First-principles data

Task: estimate the r²SCAN with spin–orbit coupling result for monoclinic CuSi2P3 (space group Cc) (remark: The undoped crystal's own electrons and holes change the coefficient by 10 μV/K or more up to 10¹⁸ per cm³ at 600 K and up to 10¹⁹ at 900 K, and the second set's often at heavier doping and lower temperature too. Those values, of which some even have their sign reversed, hang on the gap, and on giving electrons and holes the same relaxation time. r2SCAN usually makes a gap too narrow. HSE06 gives these bands a gap of 0.98 eV).
Answer: undoped conductivity over relaxation time (third, 300 K) 6.1e-05 ×10¹⁸ per Ω m s, undoped conductivity over relaxation time (third, 600 K) 0.032 ×10¹⁸ per Ω m s and undoped conductivity over relaxation time (third, 900 K) 0.32 ×10¹⁸ per Ω m s

Q: What does HSE06 with spin–orbit coupling give for Zr2RuPtSb2 (space group I-42d)?
A: The undoped conductivity over relaxation time (a, 900 K) is 0.00061 ×10¹⁸ per Ω m s and the undoped conductivity over relaxation time (c, 900 K) is 0.00039 ×10¹⁸ per Ω m s.

Task: estimate the HSE06 with spin–orbit coupling result for tetragonal lithium rhodium silicide (LiRh2Si2) (space group P4/mbm).
Answer: undoped conductivity over relaxation time (300 K) 420 ×10¹⁸ per Ω m s, undoped conductivity over relaxation time (600 K) 420 ×10¹⁸ per Ω m s and undoped conductivity over relaxation time (900 K) 420 ×10¹⁸ per Ω m s

Task: estimate the HSE06 with spin–orbit coupling result for 6R-CaGe2.
Answer: undoped conductivity over relaxation time (a, 300 K) 52 ×10¹⁸ per Ω m s, undoped conductivity over relaxation time (a, 600 K) 54 ×10¹⁸ per Ω m s, undoped conductivity over relaxation time (a, 900 K) 57 ×10¹⁸ per Ω m s, undoped conductivity over relaxation time (c, 300 K) 45 ×10¹⁸ per Ω m s, undoped conductivity over relaxation time (c, 600 K) 45 ×10¹⁸ per Ω m s and undoped conductivity over relaxation time (c, 900 K) 48 ×10¹⁸ per Ω m s

Q: What does r²SCAN with spin–orbit coupling give for tetragonal SrCa2PN (space group P4/mmm) (remark: The undoped crystal's own electrons and holes change the coefficient by 10 μV/K or more up to 10¹⁸ per cm³ at 900 K, and the second set's often at heavier doping and lower temperature too. Those values hang on the gap, and on giving electrons and holes the same relaxation time. r2SCAN usually makes a gap too narrow. HSE06 gives these bands a gap of 1.17 eV)?
A: The undoped conductivity over relaxation time (a, 600 K) is 0.0014 ×10¹⁸ per Ω m s, the undoped conductivity over relaxation time (a, 900 K) is 0.030 ×10¹⁸ per Ω m s, the undoped conductivity over relaxation time (c, 600 K) is 0.0057 ×10¹⁸ per Ω m s and the undoped conductivity over relaxation time (c, 900 K) is 0.10 ×10¹⁸ per Ω m s.

Q: What does HSE06 with spin–orbit coupling give for monoclinic zirconium titanium nickel arsenide (ZrTi2Ni4As4) (space group Pm)?
A: The undoped conductivity over relaxation time (best conducting, 300 K) is 31 ×10¹⁸ per Ω m s, the undoped conductivity over relaxation time (best conducting, 600 K) is 36 ×10¹⁸ per Ω m s, the undoped conductivity over relaxation time (best conducting, 900 K) is 42 ×10¹⁸ per Ω m s, the undoped conductivity over relaxation time (second, 300 K) is 24 ×10¹⁸ per Ω m s, the undoped conductivity over relaxation time (second, 600 K) is 26 ×10¹⁸ per Ω m s and the undoped conductivity over relaxation time (second, 900 K) is 28 ×10¹⁸ per Ω m s.

Task: estimate the HSE06 with spin–orbit coupling result for monoclinic As2P (space group C2/m).
Answer: undoped conductivity over relaxation time (best conducting, 900 K) 0.0018 ×10¹⁸ per Ω m s, undoped conductivity over relaxation time (second, 900 K) 0.0014 ×10¹⁸ per Ω m s and undoped conductivity over relaxation time (third, 900 K) 0.00073 ×10¹⁸ per Ω m s

Task: estimate the HSE06 with spin–orbit coupling result for AsSeS (space group P21).
Answer: undoped conductivity over relaxation time (900 K) 7.2e-05 ×10¹⁸ per Ω m s

Q: What does r²SCAN with spin–orbit coupling give for Hg4BeSe5 (space group I-4) (remark: The undoped crystal's own electrons and holes change the coefficient by 10 μV/K or more up to 10¹⁹ per cm³ at 300 K, up to 10¹⁹ at 600 K and up to 10²⁰ at 900 K, and the second set's often at heavier doping and lower temperature too. Those values, of which some even have their sign reversed, hang on the gap, and on giving electrons and holes the same relaxation time. r2SCAN usually makes a gap too narrow. HSE06 gives these bands a gap of 0.50 eV)?
A: The undoped conductivity over relaxation time (300 K) is 0.21 ×10¹⁸ per Ω m s, the undoped conductivity over relaxation time (600 K) is 0.85 ×10¹⁸ per Ω m s and the undoped conductivity over relaxation time (900 K) is 1.8 ×10¹⁸ per Ω m s.

Q: What does r²SCAN with spin–orbit coupling give for trigonal BiTeI (space group P3m1) (remark: The undoped crystal's own electrons and holes change the coefficient by 10 μV/K or more up to 10¹⁹ per cm³ at 600 K and up to 10¹⁹ at 900 K, and the second set's often at heavier doping and lower temperature too. Those values, of which some even have their sign reversed, hang on the gap, and on giving electrons and holes the same relaxation time. r2SCAN usually makes a gap too narrow. HSE06 gives these bands a gap of 0.44 eV)?
A: The undoped conductivity over relaxation time (300 K) is 0.0021 ×10¹⁸ per Ω m s, the undoped conductivity over relaxation time (600 K) is 0.14 ×10¹⁸ per Ω m s and the undoped conductivity over relaxation time (900 K) is 0.75 ×10¹⁸ per Ω m s.

Task: estimate the r²SCAN with spin–orbit coupling result for orthorhombic calcium titanium nitride (CaTiN2) (space group Pmmn) (remark: The undoped crystal's own electrons and holes change the coefficient by 10 μV/K or more up to 10¹⁸ per cm³ at 900 K, and the second set's often at heavier doping and lower temperature too. Those values hang on the gap, and on giving electrons and holes the same relaxation time. r2SCAN usually makes a gap too narrow. HSE06 gives these bands a gap of 1.84 eV).
Answer: undoped conductivity over relaxation time (a, 600 K) 0.00028 ×10¹⁸ per Ω m s, undoped conductivity over relaxation time (a, 900 K) 0.017 ×10¹⁸ per Ω m s, undoped conductivity over relaxation time (b, 600 K) 0.00023 ×10¹⁸ per Ω m s, undoped conductivity over relaxation time (b, 900 K) 0.014 ×10¹⁸ per Ω m s, undoped conductivity over relaxation time (c, 600 K) 2.2e-05 ×10¹⁸ per Ω m s and undoped conductivity over relaxation time (c, 900 K) 0.0011 ×10¹⁸ per Ω m s

Q: What does r²SCAN with spin–orbit coupling give for AgGaTe2 (space group I-42d) (remark: The undoped crystal's own electrons and holes change the coefficient by 10 μV/K or more up to 10¹⁸ per cm³ at 900 K, and the second set's often at heavier doping and lower temperature too. Those values hang on the gap, and on giving electrons and holes the same relaxation time. r2SCAN usually makes a gap too narrow. HSE06 gives these bands a gap of 1.05 eV)?
A: The undoped conductivity over relaxation time (a, 600 K) is 0.0050 ×10¹⁸ per Ω m s, the undoped conductivity over relaxation time (a, 900 K) is 0.072 ×10¹⁸ per Ω m s, the undoped conductivity over relaxation time (c, 600 K) is 0.0059 ×10¹⁸ per Ω m s and the undoped conductivity over relaxation time (c, 900 K) is 0.080 ×10¹⁸ per Ω m s.